Computed values

crystal & space group & theory & result \\
\hline
PdZnInGa & Cm, monoclinic & r2SCAN & unscreened Drude ħω_p 6.66 eV; minimum principal-axis bare plasma energy ħω_p,min 6.37 eV; lowest plasmon frequency 12.72 eV; quasi-static Q$_{LSPR}$ (−ε$_1$/ε$_2$) at 633 nm 0.48; solar absorptance α$_s$ (opaque) 31 %; luminous transmittance of a 10 nm thick film 18 % \\
Ag$_2$GaSnS$_4$ & I$\bar{4}$, tetragonal & r2SCAN & silver 4d occupation number per atom 9.8; occupied Ag 4d band center relative to the Fermi level -4.00 eV; gallium 4s occupation number per atom 1.0; occupied Ga 4s band center relative to the Fermi level -9.17 eV; gallium 4p occupation number per atom 1.7; tin 5s occupation number per atom 1.6 \\
Ag$_2$InTe$_3$ & Cc, monoclinic & r2SCAN+rVV10 & bulk modulus 46 GPa \\
LaCoNi4 & P6/mmm & r2SCAN & largest site-resolved magnetic moment 1.72 μB; μ_0M_s 0.40 T; abs(P(E$_F$)) 67 %; ferromagnetic stabilization energy relative to the lowest competing magnetic order 13 meV per magnetic atom \\